DFT results

- Rb2Te5 in C2/m, no. 12, evaluated at temperature T = 300 K: r2SCAN+rVV10 grain-interior phonon thermal conductivity parallel to a at 100 nm grain size 0.72 W/m·K, phonon thermal conductivity in the b direction inside one 100 nm grain 0.53 W/m·K, phonon thermal conductivity in the c direction inside one 100 nm grain 0.76 W/m·K